[r2SCAN+rVV10] monoclinic AuBr2Cl (space group P21/c): E_above_hull = 8 meV/atom, E_coh = 2.28 eV atom⁻¹, D_calc = 5.59 g/cc, heat of formation with spin-orbit effects included = -0.264 eV atom⁻¹
[r2SCAN meta-GGA] triclinic CuZnP2O7 (space group P-1): E_above_hull = 0.0 meV/atom, E_coh = 4.91 eV atom⁻¹, D_calc = 4.23 g/cc
[r2SCAN+rVV10] C19H15BINO2 (space group P-1): E_above_hull = 208 meV/atom, E_coh = 5.28 eV atom⁻¹, D_calc = 1.74 g/cc, heat of formation with spin-orbit effects included = -0.160 eV atom⁻¹
[r2SCAN meta-GGA] ZrPO4 (space group Cm): E_above_hull = 101 meV/atom, E_coh = 6.36 eV atom⁻¹, D_calc = 3.74 g/cc